First-principles data

Compound; Space group; Method; Result
NiSiTi; P-62m; r²SCAN; "unit cell volume 117.1 Å³; number of atoms in the cell 9"
Au₃Cs₃P₂; R-3m; rev-vdW-DF2; unit cell volume (hexagonal axes, Z = 3) 775.2 Å³
Be₄GeRh₅; P4/nmm; r²SCAN; "unit cell volume 224.2 Å³; number of formula units Z 2"
Al₂Ga₃PSb₄; R3m; r²SCAN; "volume of the unit cell (hexagonal axes) 822.1 Å³; number of formula units Z 3"
BaGa₂Po₄; I422; r²SCAN; cell volume (Z = 2) 536.4 Å³
LaYCoNiSe6; R3; PET-OMat-S (machine-learned potential); unit cell volume (hexagonal axes, Z = 3) 625.6 Å³
Al₂BaO₆Ti; P4/mmm; rigid-ion Morse (force field); unit cell volume (Z = 1) 107.4 Å³
RbAu4Cd6; P-6m2; PBEsol; "cell volume (11 atoms) 243.8 Å³; volume per atom 22.16 Å³"
AuSi₂Y₂Zn; P-6m2; SevenNet-0 (machine-learned potential); "unit cell volume 122.5 Å³; number of formula units Z 1"
indium antimonate; Cmmm; r2SCAN+rVV10; "unit cell volume 146.5 Å³; number of atoms in the cell 12"
BaCa₂La; P4/mmm; MS1; "unit cell volume (Z = 1) 189.3 Å³; volume per atom 47.32 Å³"
AuBr₄Ga; C2/m; PET-OMat-S+D3(BJ) (machine-learned potential); "volume of the unit cell 345.2 Å³; number of atoms in the cell 12"
FeV₂; I4/mmm; r²SCAN; unit cell volume (Z = 2) 76.92 Å³
AgCu₈; I4/mmm; MACE-MPA-0 (machine-learned potential); "unit cell volume (18 atoms) 229.3 Å³; volume per atom 12.74 Å³"
aluminium; -; PBEsol; "cell volume V (4 atoms) 64.71 Å³; volume per atom 16.18 Å³"
AuCs₂CuSe₂; C2/m; r²SCAN; "cell volume 460.3 Å³; number of atoms in the cell 12; volume per atom 38.35 Å³"